Simulation summary

DD-RSH-CAM gives the Te vacancy in tetragonal Cd$_3$ZnTe$_4$ in I$\bar{4}$2m a (2+/0) CTL above the VBM of 1.01 eV, a (2+/0) CTL below the CBM of 1.11 eV, a (0/2-) CTL above the VBM of 1.91 eV and a (0/2-) CTL below the CBM of 0.21 eV.
DFT (PBEsol) predicts that tetragonal CaRhSn in P4/nmm has a bulk modulus B of 65 GPa.
r2SCAN+U predicts that triclinic NaMgMn$_2$O$_4$ in P$\bar{1}$ has a hull distance of 33 meV/atom and a crystal density of 4.43 g/cc.
DFT (r2SCAN) predicts that monoclinic ScPd$_4$Sb in C2/m has a real relative permittivity (n² − k²) at 633 nm of 2.5 and an imaginary relative permittivity (2nk) at 633 nm of 16.